1. YOF(0001)/NiSi2(111): r2SCAN+rVV10 (remark: this method missed its lab check) optical dielectric constant of the film along the surface normal 3.11
2. Ag2PdPt3S8 (silver palladium platinum sulfide) (space group P2/m): DFT (r2SCAN) average phonon wavenumber 222 cm-1, Debye temperature θD from the average phonon frequency 426 K, largest frequency gap in the phonon band structure 12 cm-1, ZPVE 41.3 meV per atom, specific isochoric heat capacity cv at T = 298 K 0.268 J g⁻¹ K⁻¹